Formula	Space group	System	Functional	Remark	Result	observed
SrRuO<sub>4</sub>	I4<sub>1</sub>/a	-	r2SCAN	-	rigidity modulus 27 GPa; E 73 GPa	-
h-YFeO<sub>3</sub>	P6<sub>3</sub>cm	-	r²SCAN+U	-	energy above the ground-state hull 25 meV per atom; D<sub>calc</sub> 5.11 g/cc	YFeO3 (perovskite, Pnma): density = 5.667 g/cm³ (from unit-cell volume)
SrCa2BiN	P4/mmm	-	r²SCAN+rVV10 and r²SCAN	-	vibrational frequency with the highest IR intensity 270 cm⁻¹; band strength A of the most intense IR absorption 2965 km/mol; summed IR intensity ΣI_IR 5139 km/mol; highest polar longitudinal optical phonon frequency 407 cm⁻¹	-
NbVPd<sub>2</sub>	P4/mmm	-	AM05	-	volume 14.7 A^3/atom	-
SrV(AsO<sub>4</sub>)<sub>2</sub>(11-1) slab	C2/m	O termination above Sr, from the bulk band edges	r²SCAN+U	-	VBM depth below vacuum 5.92 eV	-
La<sub>2</sub>MgRuO<sub>6</sub>	R-3	-	r²SCAN and HSE06	-	ε<sub>∞</sub> 4.96; ε<sub>0</sub> − ε<sub>∞</sub> 21.1; RI 2.23; refractive index anisotropy (Δn) 0.033; reflectance R (hν < E<sub>g</sub>) 0.145; electronic polarizability 16.6 Å³ per formula unit	-
C<sub>9</sub>H<sub>8</sub>ClNO<sub>3</sub>	P-1	-	HSE06	-	calculated bandgap 4.11 eV	-
Lu<sub>2</sub>CoGa<sub>8</sub>	P4/mmm	-	r2SCAN	-	root mean square Fermi velocity 7.40 10⁵ m/s; plasma frequency for light polarized along a 5.84 eV; b-axis plasma energy ħω_p 5.84 eV; intraband plasma frequency for c-axis polarisation 3.54 eV	-
Cs3Mo4O4(PO4)3	P1	-	r²SCAN+U	-	volume 19.7 A^3/atom	-
CuAgZnGeS4	I-4	-	r2SCAN	without LO-TO splitting	highest Γ-point phonon frequency 366 cm⁻¹	-
GaAlAsSb	P3m1	under biaxial strain of -2.4% in the (0001) plane	HSE06	-	calculated E<sub>g</sub> (direct) 1.057 eV	-
YCuS<sub>2</sub>	P2<sub>1</sub>2<sub>1</sub>2<sub>1</sub>	-	r2SCAN	-	a-axis length 4.210 Å; lattice parameter b 6.058 Å; unit-cell parameter c 12.56 Å; D<sub>calc</sub> 4.492 g/cc; mean nearest-neighbor separation 2.450 Å; closest atom–atom distance 2.379 Å	-
Ca2Ru2Al	Immm	-	r2SCAN	-	principal component of the electric field gradient at the calcium site -3.54 ×10²¹ V/m²; asymmetry parameter η of the Ca EFG tensor 0.46; magnitude of e²qQ/h at the Ca site 3.49 MHz; Ca NQR frequency ν<sub>NQR</sub> (highest line) 0.731 MHz; principal component of the electric field gradient at the ruthenium site 9.83 ×10²¹ V/m²; asymmetry parameter η of the Ru EFG tensor 0.27	-
Ca<sub>5</sub>MnS<sub>6</sub>	C2/m	-	r2SCAN	-	second-order elastic constant C<sub>46</sub> 6.4 GPa	-
Ca<sub>2</sub>SbF(010) slab	Cmce	F termination above Ca	r²SCAN+rVV10	-	perpendicular relaxation of the outermost fluorine atoms away from the slab's central plane -0.16 Å	-
Hf4Zn2CN	P-3m1	-	r2SCAN	-	principal component of the electric field gradient at the nitrogen site -0.50 ×10²¹ V/m²; asymmetry parameter η of the N EFG tensor 0.00; magnitude of e²qQ/h at the N site 0.248 MHz; N NQR frequency ν<sub>NQR</sub> (highest line) 0.186 MHz	-